{"compound": "SrMgAu2In", "space_group": "I-4m2", "method": "r2SCAN", "energy above the convex hull [meV per atom]": 25, "cohesive energy (E_coh) [eV/atom]": 3.22, "N(EF) [per eV per atom]": 0.52, "unenhanced Sommerfeld coefficient γ [mJ/(mol K²)]": 6.05, "mass density [g/cm3]": 8.54, "spin-orbit-corrected formation energy per atom [eV/atom]": -0.682}
{"compound": "Fe5Co", "space_group": "P4/mmm", "method": "r2SCAN", "energy above the convex hull [meV per atom]": 1, "cohesive energy (E_coh) [eV/atom]": 4.76, "N(EF) [per eV per atom]": 0.53, "unenhanced Sommerfeld coefficient γ [mJ/(mol K²)]": 7.56, "mass density [g/cm3]": 8.09}
{"compound": "Ca2Al5", "space_group": "C2/m", "method": "r2SCAN", "energy above the convex hull [meV per atom]": 43, "cohesive energy (E_coh) [eV/atom]": 3.43, "N(EF) [per eV per atom]": 0.30, "unenhanced Sommerfeld coefficient γ [mJ/(mol K²)]": 4.90, "mass density [g/cm3]": 2.36}
{"compound": "Au3In3Sb (gold indium antimonide)", "space_group": "R-3", "method": "r2SCAN", "energy above the convex hull [meV per atom]": 131, "cohesive energy (E_coh) [eV/atom]": 2.97, "N(EF) [per eV per atom]": 0.36, "unenhanced Sommerfeld coefficient γ [mJ/(mol K²)]": 5.95, "mass density [g/cm3]": 10.19, "spin-orbit-corrected formation energy per atom [eV/atom]": -0.115}
{"compound": "Ca2RhB (calcium rhodium boride)", "space_group": "C2/m", "method": "r2SCAN+rVV10", "energy above the convex hull [meV per atom]": 83, "cohesive energy (E_coh) [eV/atom]": 4.48, "N(EF) [per eV per atom]": 0.56, "unenhanced Sommerfeld coefficient γ [mJ/(mol K²)]": 5.28, "mass density [g/cm3]": 3.46}
{"compound": "Y6PtTe5", "space_group": "C2/m", "method": "r2SCAN+rVV10", "energy above the convex hull [meV per atom]": 0.0, "cohesive energy (E_coh) [eV/atom]": 5.31, "N(EF) [per eV per atom]": 0.23, "unenhanced Sommerfeld coefficient γ [mJ/(mol K²)]": 6.6, "mass density [g/cm3]": 6.52, "spin-orbit-corrected formation energy per atom [eV/atom]": -1.578}
{"compound": "MgAl2Si2", "space_group": "P-3m1", "method": "r2SCAN", "energy above the convex hull [meV per atom]": 38, "cohesive energy (E_coh) [eV/atom]": 3.67, "N(EF) [per eV per atom]": 0.13, "unenhanced Sommerfeld coefficient γ [mJ/(mol K²)]": 1.50, "mass density [g/cm3]": 2.34}
{"compound": "intermetallic Y3Rh2IrIn3", "space_group": "P-62m", "method": "r2SCAN", "energy above the convex hull [meV per atom]": 21, "cohesive energy (E_coh) [eV/atom]": 4.98, "N(EF) [per eV per atom]": 0.59, "unenhanced Sommerfeld coefficient γ [mJ/(mol K²)]": 12.60, "mass density [g/cm3]": 8.77, "spin-orbit-corrected formation energy per atom [eV/atom]": -0.808}
{"compound": "intermetallic TiNi6In", "space_group": "P4/mmm", "method": "r2SCAN", "energy above the convex hull [meV per atom]": 25, "cohesive energy (E_coh) [eV/atom]": 4.64, "N(EF) [per eV per atom]": 0.64, "unenhanced Sommerfeld coefficient γ [mJ/(mol K²)]": 12.00, "mass density [g/cm3]": 8.92}
{"compound": "SnIrS4", "space_group": "C2/m", "method": "r2SCAN+rVV10", "energy above the convex hull [meV per atom]": 92, "cohesive energy (E_coh) [eV/atom]": 4.33, "N(EF) [per eV per atom]": 0.80, "unenhanced Sommerfeld coefficient γ [mJ/(mol K²)]": 11.34, "mass density [g/cm3]": 5.97, "spin-orbit-corrected formation energy per atom [eV/atom]": -0.437}
{"compound": "CsCe2S6 (cesium cerium sulfide)", "space_group": "Amm2", "method": "r2SCAN+rVV10", "energy above the convex hull [meV per atom]": 0.0, "cohesive energy (E_coh) [eV/atom]": 4.82, "N(EF) [per eV per atom]": 0.53, "unenhanced Sommerfeld coefficient γ [mJ/(mol K²)]": 11.16, "mass density [g/cm3]": 4.00}
{"compound": "Ti2Co3Ga2", "space_group": "R-3m", "method": "r2SCAN", "energy above the convex hull [meV per atom]": 161, "cohesive energy (E_coh) [eV/atom]": 4.53, "N(EF) [per eV per atom]": 0.30, "unenhanced Sommerfeld coefficient γ [mJ/(mol K²)]": 4.97, "mass density [g/cm3]": 7.29}